Compound; Space group; Functional; Result
Sr3Cu3Mn2O4S3; Pmm2; r2SCAN; ΔEf -1.78 eV per atom
C2/m BiSe2 (100)/P-3m1 CaMg2Bi2 (0001) stack; -; r²SCAN+rVV10; "ideal work of separation (W_sep) 0.79 J m⁻²; shortest nearest-neighbour distance across the interface 2.53 Å"